GdFeO3-type RuSrO3, at 600 K
functional: DFT (r2SCAN)
cubic anharmonic force as a percentage of the harmonic force at classical thermal displacements: 25
100 × τ_4ph⁻¹/τ_total⁻¹ for heat-carrying modes: 20
percentage of lattice thermal conductivity from wave-like tunnelling: 22